DFT results

Compound, Space group, System, Functional, Remark, Result, observed
Rb2PbHf3O8, R3m, -, r²SCAN, -, energy above hull 62 meV/atom; cohesive energy 6.22 eV/atom; density 7.04 g/cm³; formation energy with spin-orbit coupling -2.904 eV/atom, -
Hf₂Zr₂C₃, C2/m, -, r²SCAN, -, shear modulus 135 GPa; Young's modulus 325 GPa; Poisson ratio 0.21; density 9.35 g/cm³; hydrostatic bulk modulus 184 GPa; universal anisotropy index 0.04, -
La₂NiCu₃Si₄, P-4m2, -, r²SCAN, -, nearest neighbours (Cu–Si) 2.38 Å; nearest neighbours (Ni–Si) 2.38 Å; nearest neighbours (La–Si) 3.17 Å, -
Rb₂KTlBr₄, P2/m, -, r²SCAN, -, volume 39 Å³/atom, -
Al2O3, Pbcn, -, r²SCAN, -, shear modulus 164 GPa; Young's modulus 406 GPa; Poisson ratio 0.24; density 4.07 g/cm³; hydrostatic bulk modulus 256 GPa; universal anisotropy index 0.12, "Al2O3 (R-3c): Young's modulus 390 GPa (99% Al2O3 ceramic); Al2O3 (corundum, R-3c): Poisson's ratio 0.24; Al2O3 (phase not stated): shear modulus 155 GPa (ceramic, 99.9% pure), density 3.95 g/cm³ (fiber), bulk modulus 252 GPa (300 K, isothermal)"
LiSrMgSn₂, I-4m2, -, r²SCAN, -, mean interband ε2 from 800 to 2500 nm 6.8, -
Co₃GaAl₂, P4/mmm, "neutral vacancy on the Al sublattice (VAl), aluminum chemical potential at its upper limit", r²SCAN, ends as Co on Al's site beside a vacancy of Co, unrelaxed formation energy 3.59 eV; change of net moment 2.2 μB, -
K₃AgPu₂Se₆, C2/m, -, r2SCAN+rVV10, -, volume 28 Å³/atom, -